Y3NiAl3Ge2 (P-62m, hexagonal)
functional: GGA-PBEsol
unit cell volume (9 atoms): 169.2 Å³